Calculated properties

PET-MAD-S 1.6 (machine-learned potential) gives Ta2HfGe2 [P4/mbm] a volume of the conventional unit cell (Z = 2) of 170.8 Å³.

MACE-MPA-0 (machine-learned potential) predicts that Sn2NiFe [P6/mmm] has a conventional cell volume of 211.9 Å³ and a number of atoms in the cell of 12.

PBEsol gives CuRbBr3 [Pm-3m] a cell volume of 130.8 Å³ and a number of atoms in the cell of 5.

rVV10 gives TiZrTe4Br4 [C2] a cell volume (20 atoms) of 607.1 Å³.

r2SCAN gives TiCrPtO6 [P42nm] a cell volume (18 atoms) of 184.7 Å³.

r2SCAN gives SrBiO3 [P42/n] a volume of the conventional unit cell of 624.4 Å³ and a number of atoms in the cell of 40.

r2SCAN gives In2IrRhLa6 [R-3] a cell volume (hexagonal axes) of 998.7 Å³, a number of formula units Z of 3 and a volume per atom of 33.29 Å³.

r2SCAN predicts that Cd3Zr2 [I4/mmm] has a conventional cell volume of 213.8 Å³ and a number of formula units Z of 2.